DFT results

With DFT-PBEsol, we obtain for L21 Co2TiGe a mean spin polarisation of the phonon-limited current of 100 %, a max. current spin polarization P_max over all directions (e–ph scattering only) of 100 %, an absolute value of the average spin polarisation of the phonon-limited current of 100 % and a phonon-limited resistivity along the most conductive direction at 300 K of 42.03 micro-ohm cm.